ZnAg$_2$Hf$_2$F$_{14}$ [C2/m] by r2SCAN => unit-cell volume (Z = 2) 537.7 Å³
ordered AlAs$_{0.8}$P$_{0.2}$ [Cmc2$_1$] by r2SCAN => unit-cell volume 895.6 Å³, number of atoms in the cell 40, volume per atom 22.39 Å³